DFT results

Nb2MoSe in P4/nmm, spin-orbit: if heavy; anisotropic Eliashberg theory in r2SCAN; superconducting temperature by anisotropic Eliashberg theory in r2SCAN, with any correction for spin-orbit coupling: 9.4 K
ζ-Ti4N3; anisotropic Eliashberg theory in r2SCAN; superconducting temperature by anisotropic Eliashberg theory in r2SCAN, with any correction for spin-orbit coupling: 3.1 K
MoRu7 in P-6m2; anisotropic Eliashberg theory in r2SCAN; superconducting temperature by anisotropic Eliashberg theory in r2SCAN, with any correction for spin-orbit coupling: 3.1 K